First-principles data

1. K2VO2F3 (1 0 0) surface (Pnma), outermost layer half a layer of F, subsurface KF: r²SCAN filled surface states above valence top 0.25 eV, empty surface states below conduction bottom 0.13 eV, tensile surface stress averaged over directions 0.0 N/m
2. C16H10AgClN2O4 (0 1 0) surface (Pc), outermost layer O, subsurface 2 H (out of C2H2N2), 2 C (out of C2H), ClO (out of C2H2ClO), C2H2O2, C2H2 (out of C2H2ClO), H (out of C2H), H, AgC2, 2 C, C2N2 (out of C2H2N2) and CH2: r2SCAN+rVV10 filled surface states above valence top 0.35 eV, tensile surface stress averaged over directions 0.1 N/m
3. ScInF6 (10-14) surface (R-3), outermost layer 2 F, subsurface ScInF2: r²SCAN filled surface states above valence top 1.53 eV, tensile surface stress averaged over directions 0.0 N/m
4. Y2O2(O2) (C2/m), (11-1) surface, ending in O over O and Y: r²SCAN filled surface states above valence top 0.52 eV, tensile surface stress averaged over directions 1.8 N/m